First-principles data

[GGA-PBEsol] Cd₂HgZn₃Te₆ (No. 156): cell volume (12 atoms) = 372.0 Å³
[r²SCAN+rVV10] C12H14N4O4Zn (C2/c): cell volume (140 atoms) = 1364 Å³
[HSE] Mg₂SnF₆ (No. 162): cell volume = 123.9 Å³, number of formula units Z = 1
[SevenNet-0 (machine-learned potential)] VMo₂Si₃C₆ (No. 156): cell volume (12 atoms) = 135.3 Å³, volume per atom = 11.27 Å³
[GGA-PBEsol] Pb₂Sc₂O₅ (No. 12): cell volume (18 atoms) = 275.6 Å³
[rev-vdW-DF2] 1T-platinum(IV) sulfide: cell volume (3 atoms) = 54.75 Å³, volume per atom = 18.25 Å³
[r²SCAN+rVV10] Li₂Al₂GeTe₆ (No. 122): cell volume (44 atoms) = 1372 Å³
[r²SCAN] Mn₂ZnGa (No. 123): cell volume = 56.96 Å³, number of formula units Z = 1
[SevenNet-l3i5 (machine-learned potential)] Cs2LiCrF6 (P-3m1): cell volume (10 atoms) = 181.7 Å³
[r²SCAN+rVV10] cesium monoxide (No. 14): cell volume (12 atoms) = 370.6 Å³
[r²SCAN+rVV10] NdPb₄Sb₄ (No. 164): cell volume = 295.7 Å³, number of formula units Z = 1, volume per atom = 32.86 Å³
[r²SCAN] Ti₂Fe₄SnC (No. 123): cell volume (Z = 1) = 92.96 Å³